{"formula": "Li3MnRhO6", "sg": "C2, #5", "xc": "r2SCAN+U", "E above hull [meV per atom]": 76, "D_calc [g/cm3]": 4.37}
{"formula": "Hf2NbS3Te3", "sg": "P3m1", "xc": "PBEsol+DMFT", "largest paramagnetic-state d-shell local moment at long times [Bohr magnetons]": 0.320, "largest instantaneous d-electron local moment [Bohr magnetons]": 1.755, "mass enhancement m*/m": 1.153}
{"formula": "amorphous C70H30 at 2.146 g/cm³", "xc": "r2SCAN+rVV10", "remark": "a learned potential made the glass", "amorphous limit of thermal conductivity (Cahill–Pohl) at 300 K [W m⁻¹ K⁻¹]": 1.9, "glass-limit thermal conductivity from Cahill's formula for T ≫ ΘD [W m⁻¹ K⁻¹]": 3.7, "longitudinal wave velocity [km/s]": 11.1, "transverse sound velocity [km/s]": 6.27}
{"formula": "Sc3RuIn", "sg": "Fmmm, #69", "xc": "r²SCAN", "bare Drude plasma energy [eV]": 2.59, "lowest bare plasma energy over all polarisations [eV]": 2.41, "lowest plasmon frequency [eV]": 12.95, "solar absorptance at zero transmittance [%]": 43, "light transmittance τv of a 10 nm layer [%]": 24, "hyperbolic bandwidth [eV]": 0.00}
{"formula": "Rb2GeS3", "sg": "C2/m, #12", "case": "electrons in the conduction band", "xc": "r2SCAN+SOC", "thermopower at 300 K for a doping level of 1e+18 cm⁻³ [μV K⁻¹]": -525, "thermopower at 300 K for a doping level of 1e+19 cm⁻³ [μV K⁻¹]": -329, "thermopower at 300 K for a doping level of 1e+20 cm⁻³ [μV K⁻¹]": -151, "thermopower at 300 K for a doping level of 1e+21 cm⁻³ [μV K⁻¹]": -42}
{"formula": "Mg3Ru2RhSn3", "sg": "P-62m, #189", "xc": "r²SCAN", "volume per atom [A^3/atom]": 17.5}
{"formula": "LaCuAuSi2", "sg": "I-4m2, #119", "xc": "r²SCAN", "closest Si–Si contact distance [angstrom]": 2.40, "minimum Au–Si interatomic distance [angstrom]": 2.51, "minimum Cu–Si interatomic distance [angstrom]": 2.51, "minimum La–Si interatomic distance [angstrom]": 3.23}
{"formula": "Co2AgAl3", "sg": "P4/mmm, #123", "xc": "r²SCAN", "calculated VBM–CBM gap [eV]": 0.00}
{"formula": "TiCuGa", "sg": "P-62m, #189", "xc": "r2SCAN+SOC", "calculated VBM–CBM gap [eV]": 0.00}
{"formula": "Ga2GeSe", "sg": "I-42d, #122", "case": "substitutional praseodymium impurity at the gallium site", "xc": "r2SCAN with HSE06 band edges", "ZPL energy for electron capture by the +1 charge state [eV]": 0.86, "relaxation energy E_rel (electron capture, initial charge +1) [eV]": 0.30, "mean phonon energy Eph for capture of an electron by the +1 charge state [meV]": 17, "lower bound on the Huang–Rhys factor S for electron capture in charge state +1": 17.6, "classical energy barrier to non-radiative electron capture by the defect in charge state +1 [eV]": 0.25, "Eem (radiative e⁻ capture, initial charge +1) [eV]": 0.55}
{"formula": "C20H17ClN2O4", "sg": "P1, #1", "case": "pressurized to 8 GPa", "xc": "rVV10", "calculated smallest valence-to-conduction band gap at the same k-point [eV]": 2.816}
{"formula": "Ra3Sb2S8", "sg": "P-3m1, #164", "xc": "r2SCAN+rVV10 shifted to the HSE06 gap", "index of refraction at 589 nm for light polarized perpendicular to the c-axis": 2.37, "refractive index for 589 nm light polarised parallel to the c-axis": 2.40}
{"formula": "Sr2Rh4GeAs3", "sg": "P-4m2, #115", "xc": "r²SCAN", "elastic tensor component C11 [GPa]": 175, "elastic tensor component C12 [GPa]": 79.0, "elastic tensor component C13 [GPa]": 102, "elastic tensor component C33 [GPa]": 173, "elastic tensor component C44 [GPa]": 60.0, "elastic tensor component C66 [GPa]": 31.9}
{"formula": "Ti2Pd9Ag", "sg": "P4/mmm, #123", "xc": "r²SCAN", "electric field gradient Vzz at Ti [×10²¹ V/m²]": -0.10, "η of the EFG at Ti": 0.00, "magnitude of e²qQ/h at the Ti site [MHz]": 0.595, "highest nuclear quadrupole resonance frequency of titanium [MHz]": 0.128, "electric field gradient Vzz at Ag [×10²¹ V/m²]": 2.48, "η of the EFG at Ag": 0.00}
{"formula": "Ca3Zn2Ge3", "sg": "Cmcm, #63", "xc": "r²SCAN", "elastic shear modulus [GPa]": 42, "elastic modulus (E) [GPa]": 101}
{"formula": "SrMg (110)/CaMg2Sb2 (0001) interface", "xc": "r2SCAN+rVV10 with HSE06 band edges", "remark": "this method failed a lab check: a barrier's change between two metals on one substrate", "n-type Schottky barrier height [eV]": 0.13, "p-type Schottky barrier height [eV]": 1.05}
{"formula": "Ag2AuSbTe4", "sg": "P2/m, #10", "xc": "r2SCAN+rVV10", "L* (CIELAB colour)": 83, "CIELAB a*": -3, "b* (CIELAB color)": -1, "colour coordinate C* (CIELAB)": 3}
{"formula": "TiPd6Al5", "sg": "Immm", "xc": "r²SCAN", "hyperbolic bandwidth [eV]": 0.00, "average interband ε₂ between 800 and 2500 nm": 44}
{"formula": "ordered Hf0.25Ti0.75O2", "sg": "P2/c, #13", "case": "substitutional vanadium impurity at the titanium site", "xc": "r2SCAN, against HSE06's band edges", "EC − ED [eV]": 1.91, "acceptor level above the VBM [eV]": 3.05, "min(ET − EV, EC − ET) for the deepest defect level [eV]": 1.91}
{"formula": "Cs5BiMo4O16", "sg": "C2/c, #15", "case": "substitutional praseodymium impurity at the bismuth site, at the allowed chemical potentials that minimize its formation energy", "xc": "r2SCAN with HSE06 band edges", "remark": "further charges may be stable", "defect formation energy at mid-gap [eV]": 0.20}
{"formula": "YNi4Zn", "sg": "Cmmm, #65", "xc": "r²SCAN", "hyperbolic bandwidth [eV]": 0.00, "average interband ε₂ between 800 and 2500 nm": 44}
{"formula": "Cu3Ni", "sg": "P63/mmc, #194", "xc": "LAK", "remark": "doubtful: it includes the strain energy of another functional's geometry", "formation energy from the elements [eV atom⁻¹]": 0.09}
{"formula": "CoSn", "sg": "R-3m, #166", "xc": "r²SCAN", "D_calc [g/cm3]": 7.53, "formation energy with respect to competing phases [meV per atom]": 154, "cohesive energy [eV atom⁻¹]": 3.84, "electronic density of states at the Fermi level N(EF) [per eV per atom]": 0.37}
{"formula": "Mg3RuO6", "sg": "R-3, #148", "xc": "r²SCAN", "remark": "without LO-TO splitting", "ω_max(Γ) [1/cm]": 763}
{"formula": "BaNi8As4", "sg": "I4/m, #87", "xc": "r²SCAN", "volume per atom [A^3/atom]": 14.8}
{"formula": "Ca2Co4Ge3P", "sg": "P4mm, #99", "xc": "PBEsol", "elastic shear modulus [GPa]": 66, "elastic modulus (E) [GPa]": 164}
{"formula": "Y3RhC4", "sg": "Immm", "xc": "r²SCAN", "elastic tensor component C44 [GPa]": 89.2, "elastic tensor component C55 [GPa]": 96.1, "elastic tensor component C66 [GPa]": 109}
{"formula": "CsYCu2P2", "sg": "P-3m1", "xc": "r²SCAN", "volume per atom [A^3/atom]": 21.9}
{"formula": "NaBe2GaF8", "sg": "C2/m", "xc": "r²SCAN", "me* [m_e]": 0.75}
{"formula": "Rb4PdAs2S8", "sg": "P-1, #2", "xc": "r2SCAN+rVV10", "volume per atom [A^3/atom]": 28.3}
{"formula": "C18H4F10N2O", "sg": "P1, #1", "xc": "HSE06", "calculated Eg (direct) [eV]": 2.46, "bandgap calculated with spin–orbit coupling (SOC) [eV]": 2.43}
{"formula": "ErAuSn", "sg": "P63mc, #186", "xc": "r²SCAN", "imaginary part of the dielectric constant due to interband transitions at 3 eV": 16, "imaginary part of the dielectric constant due to interband transitions at 5 eV": 7.6}